First-principles data

According to r2SCAN+U+rVV10, VBrCl in P3m1 has an avg. Bader charge (V) of 1.39 e, an avg. Bader charge (Br) of -0.65 e and an avg. Bader charge (Cl) of -0.73 e.